First-principles data

BaGeTe3 (space group C2/m) was studied in r²SCAN+rVV10 shifted to the HSE06 gap, where its refractive index in the long-wavelength limit equals 3.09, its electronic dielectric constant equals 9.52, its refractive index n (λ = 589 nm) equals 3.38, its optical birefringence (λ → ∞) equals 0.359, its birefringence at 589 nm equals 0.295 and its direct-transition absorption onset at α = 1 × 10⁴ cm⁻¹ equals 1.31 eV.

NiV3(PO4)6 (space group P1) was studied in r²SCAN+U, where its shear modulus μ equals 38.7 GPa, its tensile modulus equals 96.2 GPa, its Poisson ratio equals 0.25, its crystallographic density D_x equals 3.09 g/cc, its bulk modulus B equals 62.9 GPa and its A^U equals 0.75.

AgBa2Zn5 (space group Cmcm, #63) was studied in r2SCAN, where its density of states at the Fermi level equals 0.55 per eV per atom.

Within r2SCAN, Ag2InSr6 (space group Immm, #71) is found to have a plasma energy of 1.86 eV, a root-mean-square Fermi velocity of 2.79 ×10⁵ m/s, a product of electrical resistivity ρ and carrier mean free path λ of 43.6 ×10⁻¹⁶ Ω m², a lowest plasma frequency ω_p of 1.50 eV, a maximum plasma energy ħω_p of 2.32 eV and a best-axis ρλ of 30.8 ×10⁻¹⁶ Ω m².

CaGe2NiRu (space group I-4m2, #119) was studied in vdW-DF-C09, where its D(E) averaged from about 0.2 eV below to about 0.2 eV above E_F equals 0.385 states/eV per atom.

Within RPA+ on r²SCAN's orbitals, Ru migration by the interstitial mechanism in ZrO2 (monoclinic, charge +1, unpaired electrons: 1) (remark: this method missed its lab check) is found to have a migration energy within the (1 0 0) plane of 3.05 eV.

Within r²SCAN+rVV10, Bi2Cs3In (space group Ibam, #72) is found to have a volume per atom of 48.2 Å³/atom.

Within r2SCAN, AgCa2CuLa2Pd2 (space group Cm, #8) is found to have a D(E) averaged from about 0.4 eV below to about 0.4 eV above E_F of 0.654 states/eV per atom, a G_Hill of 18.99 GPa, a Young's modulus (Voigt–Reuss–Hill average) of 50.86 GPa, a ΔH_mix relative to CaLaPdCu (Amm2) and CaLaPdAg (Amm2) of 3.156 meV atom⁻¹, a Poisson's ratio ν_H in the Hill approximation of 0.339 and a longitudinal sound velocity v_l (polycrystalline) of 3.581 km s⁻¹.

LaPdSb2 (space group P4/nmm, #129) was studied in r²SCAN+rVV10, where its imaginary part of the interband dielectric function at 3 eV equals 11 and its imaginary part of the interband dielectric function at 5 eV equals 7.5.

Within r²SCAN+U, Cr3O8Zn2 (space group P63mc, #186) (absolute temperature 600 K) is found to have an upper cut-off frequency enclosing 50% of the integrated spectral thermal conductivity κ(ω) for 100 nm grains of 82 cm^-1 and an upper cut-off frequency enclosing 90% of the integrated spectral thermal conductivity κ(ω) for 100 nm grains of 261 cm^-1.

CdCl6Pu (space group C2/m, #12) was studied in r²SCAN+rVV10, where its energy above the ground-state hull equals 47 meV atom⁻¹, its energy of cohesion equals 3.45 eV per atom, its crystallographic density D_x equals 4.31 g/cc and its ΔH_f (incl. SOC) equals -1.847 eV per atom.

Within r2SCAN, a-B15Fe75Hf10 (remark: a learned potential made the glass) is found to have a c_v (harmonic, 100 K) of 0.199 J/g·K, a c_v (harmonic, 150 K) of 0.272 J/g·K, a c_v (harmonic, 200 K) of 0.313 J/g·K, a c_v (harmonic, 250 K) of 0.338 J/g·K, a c_v (harmonic, 300 K) of 0.355 J/g·K and a c_v (harmonic, 400 K) of 0.373 J/g·K.

Within HSE06, N migration by the interstitial mechanism in InP (space group F-43m) (zinc-blende, charge +1, unpaired electrons: 2) (remark: If the spin changes on the way, to 0 unpaired electrons, the barrier in r2SCAN could be as low as 1.08 eV; If the spin changes on the way, to 0 unpaired electrons, the barrier in HSE06 could be as low as 1.18 eV) is found to have a migration barrier for 3D diffusion of 1.66 eV.

Within r²SCAN+U, Ba4Mn3O10 (space group Cmce, #64) is found to have an average electron effective mass of 18.00 mₑ.

N5Ti3VW (space group R3m, #160) was studied in PBEsol, where its volume per atom equals 9.2 Å³/atom.

Within r2SCAN, Cs2H6LiRu (space group P-3m1, #164) is found to have a density of states effective mass for electrons of 4.5 mₑ, an effective conduction band density of states (300 K) of 2.4e+20 cm^-3, an energy separation to the next conduction band of the same spin of 2.12 eV, an opposite-spin CB edge relative to the overall CB minimum of 1.97 eV, a m_h* of 16 mₑ and a m_h* (DOS) of 8.5 mₑ.

Within BEEF-vdW, NNbTa (space group P4/nmm, #129) (remark: without LO-TO splitting) is found to have a highest optical phonon frequency at Γ of 544 cm^-1.

BaCaPt2Sn2 (space group P-3m1) was studied in r2SCAN, where its volume per atom equals 25.8 Å³/atom.

a RbLaSe2(0001)/trigonal Pr2O3(0001) junction was studied in r²SCAN+rVV10, where its separation work equals 0.178 J m⁻², its shortest interatomic distance across the interface equals 3.01 Å and its interface dipole equals -0.220 eV.

Within r2SCAN, Cd3GaIn4Zr8 (space group I4/mmm, #139) (under uniaxial strain of -1.5% in the [001] direction) is found to have an average lateral strain of 0.575 %.

Within r²SCAN+rVV10, Sc2Te3 (space group R-3c) is found to have a magnetic moment of 0.00 μB/atom.

Within r²SCAN + SOC, positive charge carriers (holes) in AlN3SiSr (space group P21, #4) is found to have a maximum PF/τ at 300 K of 6.0 ×10¹⁰ W/(m K² s), a maximum PF/τ at 600 K of 17 ×10¹⁰ W/(m K² s) and a maximum PF/τ at 900 K of 28 ×10¹⁰ W/(m K² s).

Within r²SCAN+rVV10, Ta-ended Ta2B(001) (CuAl2 structure) with an Os(0001) overlayer is found to have an ideal work of separation (W_sep) of 6.02 J m⁻², a W_adh (upper limit 2 × metal surface energy) of 6.02 J m⁻², a contact angle of 49 degrees and an equilibrium interface separation d_eq of 2.28 Å.

Ba2GeS2Te2 (space group P21/m, #11) was studied in r²SCAN+rVV10 (remark: without LO-TO splitting), where its highest optical phonon frequency at Γ equals 383 cm^-1.